r²SCAN run on cubic γ-brass Al8Cr5 finished: average atomic basin volume of chromium from Bader analysis = 15.2 Å^3, average atomic basin volume of aluminum from Bader analysis = 14.3 Å^3
PBEsol run on B4BiP3 in I-42m finished: bulk modulus B = 144 GPa
PET-OMat-S (machine-learned potential) run on Cu2HgSnSSe3 in Amm2 finished: E_form = -0.24 eV per atom
r2SCAN0 run on O3Sn2Zn in P2_1/m finished: computed electronic band gap = 2.07 eV
PBEsol run on CaMgSSe in Amm2, -2.4% uniaxial strain along [010] finished: lowest ω_opt(Γ) (< 0 if imaginary) = -89.92 1/cm
r²SCAN run on Ga3O6Y in P4_2/nmc finished: net magnetic moment μ = 0.00 Bohr magnetons per atom
r²SCAN run on Ni5Pt6Zn in Cmmm finished: E_form = -0.21 eV per atom
r²SCAN run on Cl4InK2Rb in P2/m, +1.5% biaxial strain in the (001) plane, other dimensions held (remark: without LO-TO splitting) finished: highest Γ-point phonon frequency = 143 1/cm
r²SCAN run on Ca2Cu3GaGe4 in P-4m2 finished: E_form = -0.39 eV per atom
r2SCAN+U run on FeNa2O6Ru in P2_1/c finished: volume per atom = 10.7 Å³ per atom
r2SCAN+rVV10 run on C2HfN5Sc in Cc finished: volume per atom = 11.2 Å³ per atom
r2SCAN+rVV10 run on C18H20N2O4S2 in P-1 finished: shear modulus = 8.1 GPa, E = 20.8 GPa, lateral contraction ratio ν = 0.28, calculated density = 1.52 g/cm3, modulus of hydrostatic compression = 12.8 GPa, Ranganathan–Ostoja-Starzewski anisotropy index = 5.6